First-principles data

HSE06+SOC gives the junction between Mg₀.₆₂₅Cd₀.₃₇₅Te and Mg₀.₃₇₅Hg₀.₆₂₅Te on CdTe(001) a band offset CBM(Hg₀.₆₂₅Mg₀.₃₇₅Te) − CBM(Cd₀.₃₇₅Mg₀.₆₂₅Te) of -0.971 eV, a band offset VBM(Cd₀.₃₇₅Mg₀.₆₂₅Te) − VBM(Hg₀.₆₂₅Mg₀.₃₇₅Te) of -0.480 eV, a calculated bandgap of Mg0.625Cd0.375Te of 2.219 eV and a calculated bandgap of Mg0.375Hg0.625Te of 0.767 eV.
HSE06+SOC predicts that the junction between Ga₀.₆₂₅Al₀.₃₇₅As and Al₀.₂₅In₀.₇₅P on GaAs(001) has a band offset CBM(In₀.₇₅Al₀.₂₅P) − CBM(Al₀.₃₇₅Ga₀.₆₂₅As) of -0.124 eV, a band offset VBM(Al₀.₃₇₅Ga₀.₆₂₅As) − VBM(In₀.₇₅Al₀.₂₅P) of 0.314 eV, a calculated bandgap of Ga0.625Al0.375As of 1.812 eV and a calculated bandgap of Al0.25In0.75P of 2.002 eV.
HSE06+SOC predicts that the junction between GaP and AlP₀.₆₈₇₅As₀.₃₁₂₅ on GaAs₀.₂₅P₀.₇₅(001) has a band offset CBM(AlAs₀.₃₁₂₅P₀.₆₈₇₅) − CBM(GaP) of -0.443 eV, a band offset VBM(GaP) − VBM(AlAs₀.₃₁₂₅P₀.₆₈₇₅) of 0.403 eV, a calculated bandgap of GaP of 2.075 eV and a calculated bandgap of AlP0.6875As0.3125 of 2.035 eV.
a dielectric-dependent hybrid+SOC predicts that BaTiO3/SrHf0.25Sn0.75O3 on BaTiO3(001) (remark: this method failed a lab check: barrier for electrons) has a band offset CBM(SrHf₀.₂₅Sn₀.₇₅O₃) − CBM(BaTiO₃) of 1.372 eV.
HSE06+SOC gives the junction between Mg₀.₇₅Hg₀.₂₅Te and CdTe on CdTe(001) a band offset CBM(CdTe) − CBM(Hg₀.₂₅Mg₀.₇₅Te) of -0.215 eV, a band offset VBM(Hg₀.₂₅Mg₀.₇₅Te) − VBM(CdTe) of -0.317 eV, a calculated bandgap of Mg0.75Hg0.25Te of 1.799 eV and a calculated bandgap of CdTe of 1.266 eV.
a dielectric-dependent hybrid+SOC gives AgNb0.75Sb0.25O3/Ba0.5Sr0.5TiO3 on Ba0.5Sr0.5TiO3(001) (remark: this method failed a lab check: barrier for electrons) a band offset CBM(Ba₀.₅Sr₀.₅TiO₃) − CBM(AgNb₀.₇₅Sb₀.₂₅O₃) of 0.470 eV.
HSE06+SOC predicts that the junction between GaAs and Al₀.₆₂₅In₀.₃₇₅P on GaAs(001) has a band offset CBM(In₀.₃₇₅Al₀.₆₂₅P) − CBM(GaAs) of 0.039 eV, a band offset VBM(GaAs) − VBM(In₀.₃₇₅Al₀.₆₂₅P) of 0.798 eV, a calculated bandgap of GaAs of 1.304 eV and a calculated bandgap of Al0.625In0.375P of 2.141 eV.
HSE06+SOC predicts that GaSb/Al0.5Ga0.5As0.125Sb0.875 on GaSb(001) has a band offset CBM(Al₀.₅Ga₀.₅As₀.₁₂₅Sb₀.₈₇₅) − CBM(GaSb) of 0.278 eV, a band offset VBM(GaSb) − VBM(Al₀.₅Ga₀.₅As₀.₁₂₅Sb₀.₈₇₅) of 0.270 eV, a calculated bandgap of GaSb of 0.589 eV and a calculated bandgap of Al₀.₅Ga₀.₅As₀.₁₂₅Sb₀.₈₇₅ of 1.138 eV.